Computed values

Compound & Space group & Functional & Result \\
\hline
MoNi2Pd6 & #12 & r²SCAN & resistivity times mean free path along worst axis 23.9 ×10⁻¹⁶ Ω m² \\
S2Sc6Se3Sn & #12 & r²SCAN & interband ε2 (3 eV) 5.7; interband ε2 (5 eV) 7.6 \\
AlGaSe4Y6 & #12 & PBEsol & volume 23.8 Å³/atom \\
monoclinic TaAs2(20-1) with a cubic NbN(100) overlayer & - & r2SCAN+rVV10 & work of separation 1.69 J/m²; shortest distance across 2.55 Å; contact potential -1.95 eV \\